GdZnTl (P63/mmc, No. 194) | DFT (PBEsol) | volume of the unit cell (6 atoms): 135.4 Å³
PbSbO2Br (P21/m, No. 11) | r²SCAN+rVV10 | volume of the conventional unit cell: 221.6 Å³ | number of formula units Z: 2